Calculated properties

| Crystal | Space group | Method | Smallest vertical gap relative to the band gap Eg, both from DD-r2SCANH [eV] |
|---|---|---|---|
| Al1 Bi1 O6 Rh1 Y1 | #2 | DD-r2SCANH with spin-orbit coupling | 0.28 |